EAM (force field) predicts that orthorhombic CoPt6Ni5 (Immm) has a volume of the unit cell of 303.8 Å³ and a number of atoms in the cell of 24.

vdW-DF3-opt2 gives cubic Sr6GeO8 (Fm-3m) a volume of the unit cell of 1006 Å³, a number of formula units Z of 4 and a volume per atom of 16.77 Å³.

r2SCAN predicts that hexagonal Ti2PdN (P6_3/mmc) has a volume of the unit cell (8 atoms) of 101.3 Å³.

r2SCAN gives cubic Ba2InPaO6 (Fm-3m) a volume of the unit cell (Z = 4) of 644.4 Å³ and a volume per atom of 16.11 Å³.

BLYP predicts that cinnabar-type CdTe (P3_121) has a volume of the unit cell of 203.4 Å³ and a number of formula units Z of 3.

SevenNet-l3i5+D3(BJ) (machine-learned potential) predicts that Sr2ScTaO6 (C2/c) has a volume of the unit cell (Z = 4) of 528.6 Å³.

PBEsol gives orthorhombic Pb3Sn2 (Cmcm) a volume of the unit cell of 580.4 Å³, a number of formula units Z of 4 and a volume per atom of 29.02 Å³.

r²SCAN+rVV10 predicts that Sr4Bi2O (I4/mmm) has a volume of the unit cell of 436.2 Å³ and a number of formula units Z of 2.

PBEsol gives orthorhombic Sc6Ir3Ni2Pd (Cmmm) a volume of the unit cell of 387.0 Å³, a number of atoms in the cell of 24 and a volume per atom of 16.13 Å³.

r²SCAN+rVV10 predicts that orthorhombic SrBC2 (Pnma) has a volume of the unit cell (Z = 8) of 435.2 Å³.

rMS-RPBEl gives tetragonal MgCuIn (I4mm) a volume of the unit cell (6 atoms) of 110.0 Å³ and a volume per atom of 18.34 Å³.

r2SCAN gives rhombohedral BaSi(BO3)2 (R-3) a volume of the unit cell (hexagonal axes) of 330.9 Å³, a number of atoms in the cell of 30 and a volume per atom of 11.03 Å³.

PBEsol predicts that rhombohedral AsP (R3m) has a volume of the unit cell (hexagonal axes, 6 atoms) of 110.2 Å³.

r²SCAN+rVV10 predicts that C22H42 (P-1) has a volume of the unit cell of 474.9 Å³, a number of formula units Z of 1 and a volume per atom of 7.420 Å³.

Hartree-Fock predicts that monoclinic Ca2ZnO3 (C2/m) has a volume of the unit cell of 305.6 Å³, a number of atoms in the cell of 24 and a volume per atom of 12.73 Å³.

PBEsol predicts that trigonal Pt2Cu (P-3m1) has a volume of the unit cell of 41.89 Å³ and a number of formula units Z of 1.

PET-OMAD-S (machine-learned potential) predicts that rhombohedral ZrTi4Nb3N8 (R3m) has a volume of the unit cell (hexagonal axes, Z = 3) of 483.0 Å³.

CHGNet 0.3.0 (machine-learned potential) predicts that monoclinic CoNiCu4Al4 (Cm) has a volume of the unit cell (20 atoms) of 265.7 Å³.

r²SCANh predicts that SrCu2O2 (I41/amd) has a volume of the unit cell (20 atoms) of 291.0 Å³ and a volume per atom of 14.55 Å³.

r²SCAN+D4 gives rhombohedral AsCl5 (R-3m) a volume of the unit cell (hexagonal axes) of 1090 Å³ and a number of formula units Z of 6.

LDA gives tetragonal Hf2Sn2SeS (P4mm) a volume of the unit cell of 119.1 Å³ and a number of atoms in the cell of 6.

r²SCAN+rVV10 gives YZnPO (P4/nmm) a volume of the unit cell (8 atoms) of 129.0 Å³.

r2SCAN gives trigonal W2MoO9 (P-3m1) a volume of the unit cell of 165.0 Å³, a number of formula units Z of 1 and a volume per atom of 13.75 Å³.

r²SCAN-L predicts that orthorhombic Au3SnBiSb (Cmcm) has a volume of the unit cell of 591.2 Å³ and a number of atoms in the cell of 24.

PBE predicts that Mn6Ni6C (Fd-3m) has a volume of the unit cell (Z = 8) of 1206 Å³ and a volume per atom of 11.60 Å³.

EAM (force field) gives rhombohedral AuAg (R-3m) a volume of the unit cell (hexagonal axes) of 100.6 Å³ and a number of formula units Z of 3.

PET-OMat-S (machine-learned potential) gives tetragonal Co4Ga3Sn (P4/mmm) a volume of the unit cell of 103.0 Å³ and a number of formula units Z of 1.

r²SCAN+rVV10 gives SrInF5 (C2/c) a volume of the unit cell of 351.4 Å³ and a number of formula units Z of 4.

r²SCAN+rVV10 predicts that rhombohedral Ba2CoSi (R3m) has a volume of the unit cell (hexagonal axes, 12 atoms) of 390.7 Å³.

r²SCAN+D3(BJ) predicts that VPtS4 (C2/m) has a volume of the unit cell (Z = 4) of 436.8 Å³.

HSE06 gives trigonal NiCu3Mg2 (P-3m1) a volume of the unit cell of 85.29 Å³, a number of formula units Z of 1 and a volume per atom of 14.22 Å³.

r2SCAN gives trigonal KZnGa3P4 (P3m1) a volume of the unit cell of 192.5 Å³ and a number of atoms in the cell of 9.